Calculated properties

ScAu4 (I4/m) by DFT-r2SCAN => highest lattice vibrational frequency 225 1/cm, mean phonon frequency 111 1/cm, Debye temperature from the first moment of the phonon density of states 214 K, max. phononic bandgap width 70 1/cm, ZPVE 20.7 meV atom⁻¹, specific heat cv at 298 K 0.145 J/g·K
CsVS2 (C2/c) by r²SCAN+rVV10 => highest lattice vibrational frequency 478 1/cm, maximum ωLO(Γ) 478 1/cm, mean phonon frequency 204 1/cm, Debye temperature from the first moment of the phonon density of states 392 K, max. phononic bandgap width 51 1/cm, ZPVE 38.0 meV atom⁻¹
AlF3 (Im-3) by DFT-r2SCAN => highest lattice vibrational frequency 807 1/cm, maximum ωLO(Γ) 807 1/cm, mean phonon frequency 386 1/cm, Debye temperature from the first moment of the phonon density of states 741 K, max. phononic bandgap width 0 1/cm, ZPVE 71.8 meV atom⁻¹
Li2HgGeSe4 (I-42m) by r²SCAN+rVV10 => highest lattice vibrational frequency 388 1/cm, maximum ωLO(Γ) 388 1/cm, mean phonon frequency 188 1/cm, Debye temperature from the first moment of the phonon density of states 362 K, max. phononic bandgap width 57 1/cm, ZPVE 35.1 meV atom⁻¹
BaAg2SnTeS3 (P1) by r²SCAN+rVV10 => highest lattice vibrational frequency 363 1/cm, maximum ωLO(Γ) 363 1/cm, mean phonon frequency 138 1/cm, Debye temperature from the first moment of the phonon density of states 264 K, max. phononic bandgap width 49 1/cm, ZPVE 25.6 meV atom⁻¹
GdV(PO4)2 (C2) by r²SCAN+U => highest lattice vibrational frequency 1190 1/cm, maximum ωLO(Γ) 1180 1/cm, mean phonon frequency 486 1/cm, Debye temperature from the first moment of the phonon density of states 933 K, max. phononic bandgap width 234 1/cm, ZPVE 90.4 meV atom⁻¹
huntite-type NdAl3(BO3)4 by DFT-r2SCAN => highest lattice vibrational frequency 1472 1/cm, maximum ωLO(Γ) 1472 1/cm, mean phonon frequency 580 1/cm, Debye temperature from the first moment of the phonon density of states 1113 K, max. phononic bandgap width 171 1/cm, ZPVE 107.9 meV atom⁻¹
NiGa2S4 (P-3m1) by r²SCAN+rVV10 => highest lattice vibrational frequency 459 1/cm, mean phonon frequency 233 1/cm, Debye temperature from the first moment of the phonon density of states 446 K, max. phononic bandgap width 42 1/cm, ZPVE 43.3 meV atom⁻¹, specific heat cv at 298 K 0.475 J/g·K